Calculated properties

Calculations on Al2Si2O7 [#227] with r²SCAN yield a volume of 8.3 Å³ per atom.
With SOGGA11, we obtain for Al4P3Bi [I-42m] a volume of 22.7 Å³ per atom.